Computed values

Calculations on Ga₅Sn₂ (space group C2/m) with r2SCAN yield an energy above the convex hull of 114 meV/atom, a cohesive energy per atom of 2.85 eV per atom, a DOS at the Fermi level of 0.37 per eV per atom, a Sommerfeld parameter γ from the bare DOS at EF of 6.09 mJ/(mol K²), a density of 6.39 g/cc and a formation energy with SOC of 0.116 eV per atom. Calculations on La₂Pd₄Ga₃Sb (space group P4̄m2) with r2SCAN yield an energy above the convex hull of 83 meV/atom, a cohesive energy per atom of 4.41 eV per atom, a DOS at the Fermi level of 0.59 per eV per atom, a Sommerfeld parameter γ from the bare DOS at EF of 13.9 mJ/(mol K²), a density of 8.40 g/cc and a formation energy with SOC of -0.877 eV per atom. Calculations on LaAuSi (space group P63/mmc) with r2SCAN yield an energy above the convex hull of 0.0 meV/atom, a cohesive energy per atom of 4.95 eV per atom, a DOS at the Fermi level of 0.36 per eV per atom, a Sommerfeld parameter γ from the bare DOS at EF of 2.55 mJ/(mol K²), a density of 8.61 g/cc and a formation energy with SOC of -0.969 eV per atom. Calculations on LaPtGa (space group Pnma) with r2SCAN yield an energy above the convex hull of 0.0 meV/atom, a cohesive energy per atom of 5.27 eV per atom, a DOS at the Fermi level of 0.50 per eV per atom, a Sommerfeld parameter γ from the bare DOS at EF of 3.57 mJ/(mol K²), a density of 10.35 g/cc and a formation energy with SOC of -1.112 eV per atom. With r2SCAN, we obtain for FeNiAu₂ (space group P4mm) an energy above the convex hull of 78 meV/atom, a cohesive energy per atom of 4.02 eV per atom, a DOS at the Fermi level of 0.44 per eV per atom, a Sommerfeld parameter γ from the bare DOS at EF of 4.12 mJ/(mol K²), a density of 14.48 g/cc and a formation energy with SOC of 0.017 eV per atom. With r2SCAN, we obtain for CuPt3O6 (space group Cmmm) an energy above the convex hull of 0.0 meV/atom, a cohesive energy per atom of 4.45 eV per atom, a DOS at the Fermi level of 0.16 per eV per atom, a Sommerfeld parameter γ from the bare DOS at EF of 3.7 mJ/(mol K²), a density of 11.06 g/cc and a formation energy with SOC of -0.664 eV per atom. Calculations on Sc6Al2C (space group Fm-3m) with r2SCAN yield an energy above the convex hull of 18 meV/atom, a cohesive energy per atom of 4.83 eV per atom, a DOS at the Fermi level of 0.87 per eV per atom, a Sommerfeld parameter γ from the bare DOS at EF of 18.45 mJ/(mol K²) and a density of 3.11 g/cc. Calculations on ScZrCo (space group Cm) with r2SCAN yield an energy above the convex hull of 78 meV/atom, a cohesive energy per atom of 4.97 eV per atom, a DOS at the Fermi level of 0.74 per eV per atom, a Sommerfeld parameter γ from the bare DOS at EF of 5.22 mJ/(mol K²) and a density of 5.70 g/cc. With r2SCAN, we obtain for Zr₃Ni₇As₄ (space group C2/m) an energy above the convex hull of 0.0 meV/atom, a cohesive energy per atom of 5.09 eV per atom, a DOS at the Fermi level of 0.53 per eV per atom, a Sommerfeld parameter γ from the bare DOS at EF of 17.4 mJ/(mol K²) and a density of 8.40 g/cc. With r2SCAN, we obtain for ScMg₅Ga₆ (space group Immm) an energy above the convex hull of 57 meV/atom, a cohesive energy per atom of 2.69 eV per atom, a DOS at the Fermi level of 0.34 per eV per atom, a Sommerfeld parameter γ from the bare DOS at EF of 9.7 mJ/(mol K²) and a density of 4.41 g/cc. Calculations on V2W7 (space group P-3m1) with r2SCAN yield an energy above the convex hull of 0.0 meV/atom, a cohesive energy per atom of 7.32 eV per atom, a DOS at the Fermi level of 0.38 per eV per atom, a Sommerfeld parameter γ from the bare DOS at EF of 8.10 mJ/(mol K²), a density of 16.74 g/cc and a formation energy with SOC of -0.076 eV per atom. Calculations on MoCr2Ni9 (space group P4/mmm) with r2SCAN yield an energy above the convex hull of 41 meV/atom, a cohesive energy per atom of 4.52 eV per atom, a DOS at the Fermi level of 0.86 per eV per atom, a Sommerfeld parameter γ from the bare DOS at EF of 24.2 mJ/(mol K²) and a density of 8.94 g/cc.